| crystal | symmetry | method | volume of the conventional unit cell (Z = 2) [Å³] |
|---|---|---|---|
| KC₂N₂Br | C2/m | WC | 304.4 |